First-principles data

crystal, space group, case, theory, result, experimental value
hexagonal lead monosulfide, "P6_3/mmc, #194", -, r2SCAN+rVV10, bulk modulus 59 GPa, "PbS (rock salt, Fm-3m): bulk modulus 59.33 GPa (single crystal, from stiffness constants)"
cubic SrZr3O4F6, "Fm-3m, #225", T = 600 K, r2SCAN meta-GGA, median free path (heat carriers) 5.9 nm; median speed (heat carriers) 2.8 km/s; median lifetime (heat carriers) 2.5 ps, -
CsAlP2Se2S5, C2, -, r2SCAN+rVV10, hole mass (at 2° from [101]) 0.57 m_e; hole mass (along b) 0.85 m_e; hole mass (at 17° from [10−1]) 6.9 m_e, -
SiGe, Fmmm, -1% biaxial strain in the (001) plane, DFT (PBEsol), "energy relative to the unstrained cell 1.882 meV/atom; mean in-plane stress, positive in tension -1.371 GPa", -